Task: estimate the GGA-PBEsol result for cubic MgCd₂Zn [Fm-3m].
Answer: unit cell volume 305.0 Å³ and number of formula units Z 4

Task: estimate the GGA-PBEsol result for CrB-type ZrAl.
Answer: unit cell volume (8 atoms) 153.7 Å³